## ordered Hf0.25Zr0.75O2 (P-42m)
MACE-MPA-0 (machine-learned potential) results
cell volume V (12 atoms): 139.9 Å³

## HfFeCoGa (F-43m)
LDA results
cell volume V (16 atoms): 203.7 Å³

## CoAuCu4Sn6 (P-3m1)
PBEsol results
cell volume V: 222.5 Å³
number of atoms in the cell: 12

## diyttrium carbide electride
B3LYP results
cell volume V (hexagonal axes, 9 atoms): 211.3 Å³

## Sc10Te19 (P42/n)
r²SCAN+rVV10 results
cell volume V (Z = 2): 1520 Å³

## Ga(OH)2F (P-1)
vdW-DF3-opt2 results
cell volume V: 401.3 Å³
number of formula units Z: 8
volume per atom: 8.360 Å³

## Ta2Nb5Pd (I4/mmm)
PET-MAD-S 1.6 (machine-learned potential) results
cell volume V: 282.2 Å³
number of atoms in the cell: 16
volume per atom: 17.64 Å³

## Mg4Ti3O10 (P-1)
HSE06 results
cell volume V (Z = 4): 742.6 Å³
volume per atom: 10.92 Å³